Q: What does r2SCAN + SOC give for NbCoRuIn [F-43m]?
A: The MAE per unit volume is -0.20 MJ/m³ and the magnetocrystalline anisotropy energy is -0.076 meV per magnetic atom.

Q: What does r2SCAN + SOC give for KFeCr2O8 [C2/m, No. 12]?
A: The MAE per unit volume is 0.058 MJ/m³.

Task: estimate the r2SCAN + SOC result for Cr2NiRh5 [I4/mmm, No. 139].
Answer: MAE per unit volume 0.69 MJ/m³, magnetocrystalline anisotropy energy 0.15 meV per magnetic atom, anisotropy field 6.5 T, magnetic hardness parameter κ 3.47, upper bound on (BH)_max 14 kJ/m³ and net spin magnetization 0.27 T

Task: estimate the r2SCAN + SOC result for ScFePd6 [P4/mmm, No. 123].
Answer: MAE per unit volume -0.25 MJ/m³, magnetocrystalline anisotropy energy -0.19 meV per magnetic atom and net spin magnetization 0.43 T

Q: What does r2SCAN + SOC give for YFeGe3 [I4mm, No. 107]?
A: The MAE per unit volume is -0.24 MJ/m³, the magnetocrystalline anisotropy energy is -0.13 meV per magnetic atom and the net spin magnetization is 0.07 T.

Task: estimate the r2SCAN + SOC result for Zr3Co8Zn [R3m, No. 160].
Answer: MAE per unit volume 0.17 MJ/m³, magnetocrystalline anisotropy energy 0.021 meV per magnetic atom, anisotropy field 0.63 T, magnetic hardness parameter κ 0.69, upper bound on (BH)_max 89 kJ/m³ and net spin magnetization 0.67 T

Task: estimate the r2SCAN + SOC result for Ti2CoIn [P4/mmm, No. 123].
Answer: MAE per unit volume -0.52 MJ/m³ and magnetocrystalline anisotropy energy -0.21 meV per magnetic atom

Q: What does r2SCAN + SOC give for CrNiRh2 [P4/mmm]?
A: The MAE per unit volume is 1.20 MJ/m³, the magnetocrystalline anisotropy energy is 0.19 meV per magnetic atom and the net spin magnetization is 0.17 T.

Q: What does r2SCAN + SOC give for Ta4FeB [P4/mcc]?
A: The MAE per unit volume is -8.94 MJ/m³ and the magnetocrystalline anisotropy energy is -4.9 meV per magnetic atom.

Task: estimate the r2SCAN + SOC result for MnFe6Ge6 [P6/mmm, No. 191].
Answer: MAE per unit volume 0.68 MJ/m³, magnetocrystalline anisotropy energy 0.11 meV per magnetic atom, anisotropy field 1.5 T, magnetic hardness parameter κ 0.82, upper bound on (BH)_max 254 kJ/m³ and net spin magnetization 1.13 T

Q: What does r2SCAN + SOC give for Nb6FeP2 [P-62m]?
A: The MAE per unit volume is 0.12 MJ/m³ and the magnetocrystalline anisotropy energy is 0.11 meV per magnetic atom.

Q: What does r2SCAN + SOC give for Tl2MnCl4 [P21/m, No. 11]?
A: The MAE per unit volume is 0.014 MJ/m³ and the magnetocrystalline anisotropy energy is 0.017 meV per magnetic atom.

Q: What does r2SCAN + SOC give for Ag2GaCrF8 [Cmmm, No. 65]?
A: The MAE per unit volume is 0.056 MJ/m³, the magnetocrystalline anisotropy energy is 0.059 meV per magnetic atom, the anisotropy field is 0.68 T, the magnetic hardness parameter κ is 1.28, the upper bound on (BH)_max is 8 kJ/m³ and the net spin magnetization is 0.21 T.

Task: estimate the r2SCAN + SOC result for Ni8PdPt6 [C2/m, No. 12].
Answer: MAE per unit volume 3.89 MJ/m³, magnetocrystalline anisotropy energy 0.59 meV per magnetic atom, anisotropy field 17 T, magnetic hardness parameter κ 3.89, upper bound on (BH)_max 64 kJ/m³ and net spin magnetization 0.57 T

Q: What does r2SCAN + SOC give for L12 Mn3Ir [Pm-3m]?
A: The MAE per unit volume is 13.8 MJ/m³, the magnetocrystalline anisotropy energy is 1.6 meV per magnetic atom, the anisotropy field is 45 T, the magnetic hardness parameter κ is 5.37, the upper bound on (BH)_max is 120 kJ/m³ and the net spin magnetization is 0.78 T.

Task: estimate the r2SCAN + SOC result for Mo2CoIr5 [Amm2, No. 38].
Answer: MAE per unit volume 0.58 MJ/m³ and magnetocrystalline anisotropy energy 0.41 meV per magnetic atom

Task: estimate the r2SCAN + SOC result for ScCrAs2 [R-3m, No. 166].
Answer: MAE per unit volume 0.070 MJ/m³, magnetocrystalline anisotropy energy 0.032 meV per magnetic atom and net spin magnetization 0.46 T

Q: What does r2SCAN + SOC give for FeNiPtCu [I-4m2, No. 119]?
A: The MAE per unit volume is 1.53 MJ/m³, the magnetocrystalline anisotropy energy is 0.24 meV per magnetic atom, the anisotropy field is 4.0 T, the magnetic hardness parameter κ is 1.43, the upper bound on (BH)_max is 187 kJ/m³ and the net spin magnetization is 0.97 T.

Task: estimate the r2SCAN + SOC result for Mn2PtAuSb2 [R3m, No. 160].
Answer: MAE per unit volume 0.15 MJ/m³, magnetocrystalline anisotropy energy 0.058 meV per magnetic atom and net spin magnetization 0.84 T

Task: estimate the r2SCAN + SOC result for HfCrP [Pnma, No. 62].
Answer: MAE per unit volume 0.78 MJ/m³ and magnetocrystalline anisotropy energy 0.22 meV per magnetic atom

Q: What does r2SCAN + SOC give for NbCrB4 [P6/mmm, No. 191]?
A: The MAE per unit volume is -0.62 MJ/m³ and the magnetocrystalline anisotropy energy is -0.20 meV per magnetic atom.

Q: What does r2SCAN + SOC give for ScCr4Al8 [I4/mmm, No. 139]?
A: The MAE per unit volume is -0.40 MJ/m³ and the magnetocrystalline anisotropy energy is -0.13 meV per magnetic atom.

Task: estimate the r2SCAN + SOC result for NaFeO2 [Pna21].
Answer: MAE per unit volume 0.029 MJ/m³ and magnetocrystalline anisotropy energy 0.0097 meV per magnetic atom

Task: estimate the r2SCAN + SOC result for Ni5Pt6Zn [Immm, No. 71].
Answer: MAE per unit volume 1.73 MJ/m³, magnetocrystalline anisotropy energy 0.35 meV per magnetic atom, anisotropy field 9.4 T, magnetic hardness parameter κ 3.18, upper bound on (BH)_max 43 kJ/m³ and net spin magnetization 0.46 T